Simulation summary

According to a model fitted to full electron-phonon transport (PBEsol, on bands fitted to HSE06's, with spin-orbit coupling), chalcopyrite copper aluminium diselenide (carriers: holes) has an optimal orientation-averaged p-type S²σ from a model fitted to full e-ph matrix elements of 11 μW/(cm K²).

According to SevenNet-0+D3(BJ) (machine-learned potential), Rb2AuCl (R-3m, #166) (remark: doubtful: it relaxed to a cell whose proportions differ from the given one's by over 8%) has a minimum optical phonon frequency ω_min at the Γ point (imaginary modes negative) of 55.09 cm⁻¹.

At the PBEsol + SOC level, Hf2Zr2C3 (C2/m, #12) shows a λ_e-ph of 0.30, a relative contribution of the three lowest phonon branches to λ of 15 %, a critical temperature for superconductivity of 0.00 K, an anisotropic T_c of 0.00 K, an electronic specific heat coefficient γ including electron-phonon enhancement of 7.4 mJ/(K² mol of formula units) and an electronic density of states N(E_F) for both spin directions of 0.35 per eV per atom.

According to HSE03, a neutral Y_La center in La2Y2O (P4/mmm, #123) (supercell of 30 atoms) has a density of states within about 0.4 eV of the Fermi energy of 0.866 states/eV per atom.

According to r²SCAN, K2ZrV2O8 (P-3, #147) has a mean atomic volume of 17.9 Å³/atom.

According to r²SCAN+rVV10, a cubic SrHg(110)/cubic SiGe(110) junction (remark: this method failed a lab check: work of separation) has a work of interfacial separation of 2.03 J/m².

According to r²SCAN, Pt2SnSi (Pmmn) has a Pt 5d partial density of states at the Fermi level per eV per Pt atom of 0.20, a Sn 5s partial density of states at the Fermi level per eV per Sn atom of 0.077, a Sn 5p partial density of states at the Fermi level per eV per Sn atom of 0.33 and a Si 3p partial density of states at the Fermi level per eV per Si atom of 0.28.

According to HSE06 + SOC, electron carriers in delafossite copper gallium oxide (R-3m, #166) has a maximum power factor divided by relaxation time at room temperature of 2.9 ×10¹⁰ W/(m K² s), a maximum power factor divided by relaxation time at 600 K of 8.1 ×10¹⁰ W/(m K² s) and a maximum power factor divided by relaxation time at 900 K of 15 ×10¹⁰ W/(m K² s).

At the r²SCAN level, Hf4RhPd (Cmmm, #65) shows a spectral reflectance R(λ) at 450 nm of 52 %, a spectral reflectance R(λ) at 550 nm of 55 %, a spectral reflectance R(λ) at 633 nm of 59 % and a spectral reflectance R(λ) at 650 nm of 58 %.

At the r²SCAN+U level, NaTl2Ni2F7 (I4/mmm, #139) shows a main component V_zz of the EFG tensor at Ni of -1.93 ×10²¹ V/m², a η_Q(Ni) of 0.00, a Ni NQCC (absolute value) of 7.57 MHz and a max. NQR freq. (Ni) of 3.79 MHz.

According to AMSET without the carriers' screening of phonons (r²SCAN's bands fitted to HSE06's, with spin-orbit coupling), Ag3Au3Nb2Te8 (R3m) (temperature: 300, bands: hse06, carriers: holes, doping: 19) has a μ_p at room temperature from AMSET of 219 cm² V⁻¹ s⁻¹, an AMSET hole mobility along the second-best axis at room temperature of 223 cm² V⁻¹ s⁻¹, a polar optical phonon (POP) fraction of intrinsic hole scattering at room temperature of 90 %, a hole POP scattering rate at room temperature (undoped crystal) of 17.2 per ps, an AMSET-calculated mobility at room temperature for a hole concentration of 10¹⁹ cm⁻³ of 112 cm² V⁻¹ s⁻¹ and an AMSET-predicted p-type electrical conductivity at a carrier density of 10¹⁹ cm⁻³ and T = 300 K of 179 S/cm.

According to r²SCAN, Sr2PtGe3 (Fmmm, #69) has a maximum ρλ over the transport axes of 61.7 ×10⁻¹⁶ Ω m².

According to GGA-PBEsol, Rh4CuAl5 (P4/mmm, #123) has a minimum optical phonon frequency ω_min at the Γ point (imaginary modes negative) of 78.88 cm⁻¹, a phonon-induced electrical resistivity parallel to the basal plane at room temperature of 5.846 micro-ohm cm, a phonon-induced electrical resistivity in the c direction at room temperature of 6.129 micro-ohm cm, an electron-phonon mass enhancement parameter λ of 0.130 and an average distance an electron travels between collisions at room temperature of 41.38 nm.

At the r²SCAN level, Na3In(PO4)2 (C2/m, #12) shows an energy above the convex hull of 0.0 meV per atom, an atomisation energy per atom of 4.89 eV per atom and a volumetric mass density of 3.74 g cm⁻³.

According to r²SCAN, Zn2Ga2O5 (Cm) has a mean atomic volume of 13.3 Å³/atom.

At the r²SCAN level, Cu4CoSi2S7 (C2, #5) (remark: not the ground state) shows a formation energy of -0.59 eV per atom.